Simulation summary

## spinel zinc gallate (Fd-3m, no. 227)
HSE06+D3 results
static dielectric constant: 10.0
measured: static permittivity = 9.8 (spinel, ceramic)

## Ga7Ge2 (C2/m, no. 12)
r²SCAN results
average volume per atom: 20.7 Å³/atom

## ZrSnO3 (R-3, no. 148)
r²SCAN results
E_form: -2.67 eV/atom

## BaRh3Cd2 (P6/mmm)
PET-OMAD-S (machine-learned potential) results
bulk modulus B_0: 108 GPa

## V2CrGe (P42/mmc, no. 131), (100) face, V-terminated, with V2Ge beneath
r²SCAN results
work function φ: 3.61 eV

## Nb2Ni3Ge (P63/mmc)
r²SCAN results
single-crystal elastic constant C11: 361 GPa
single-crystal elastic constant C12: 124 GPa
single-crystal elastic constant C13: 146 GPa
single-crystal elastic constant C33: 373 GPa
single-crystal elastic constant C44: 101 GPa

## LiCdIn2 (P4/mmm, no. 123), spin-orbit: if heavy
r²SCAN with the coupling to phonons results
r2SCAN electronic specific heat coefficient γ, including any spin-orbit correction: 4.84 mJ/(mol K²)

## Mg5ZnN4 (Pmmn, no. 59)
r²SCAN results
band center of the strongest IR absorption: 419 1/cm
intensity of the strongest IR band: 1527 km/mol
total integrated IR intensity: 7890 km/mol
highest polar longitudinal optical phonon frequency: 686 1/cm

## SrSnF4 (P4/mmm, no. 123), 119Sn Mössbauer spectroscopy
r²SCAN results
δ(Sn) relative to CaSnO3 or SnO2: 4.69 mm/s
Sn quadrupole splitting: -0.04 mm/s
V_zz(Sn): 0.45 ×10²¹ V/m²
quadrupole asymmetry parameter for tin: 0.00

## trigonal TiS2(0001) on top of tetragonal Bi2O2Te(112)
r²SCAN+rVV10 results
separation work: 0.47 J m-2
d_min (film–substrate): 2.98 Å
interfacial dipole shift: 1.41 eV

## α′-gallium sesquisulfide (Cc, no. 9), Mg substitutional on Ga, Wyckoff position 4a (0, 0.07, 0)
r²SCAN with HSE06 band edges results
remark: further charges may be stable
no. of unpaired electrons for defect charge 0: 1
no. of unpaired electrons for defect charge -1: 0.00

## YbCl3 (P42/mnm)
r²SCAN+rVV10 results
energy above the convex hull: 13 meV per atom
cohesion energy: 3.93 eV/atom
volumetric mass density: 4.23 g/cc
E_form (SOC): -2.414 eV/atom
measured: YbCl3 (C2/m): formation enthalpy = -937.2 kJ/mol, or -2.428 eV/atom (298 K); YbCl3 (monoclinic, C2/m): density = 3.98 g/cm³